DFT (r2SCAN) run on bixbyite Sc2O3 (No. 206), interstitial Ca diffusion, doubly positive finished: 3D migration barrier = 2.29 eV
DFT (r2SCAN) run on diamond-cubic C (No. 227), interstitial B diffusion, singly negative, unpaired electrons: 2 finished: 3D migration barrier = 4.01 eV
RPA+ on r2SCAN's orbitals run on Y2O3, As migration by the interstitial mechanism, bixbyite, charge +3 (remark: this method missed its lab check) finished: 3D migration barrier = 2.12 eV
CCSD(T) embedded in RPA+ run on anatase TiO2, interstitial Na diffusion, singly positive (remark: this method missed its lab check) finished: 3D migration barrier = 0.54 eV
RPA+ on HSE06's orbitals run on 3C-SiC, Si-vacancy-assisted migration of Si-site S, singly positive, unpaired electrons: 1 (remark: The program warned of gap_may_close and lost_moment; this method missed its lab check) finished: 3D migration barrier = 6.20 eV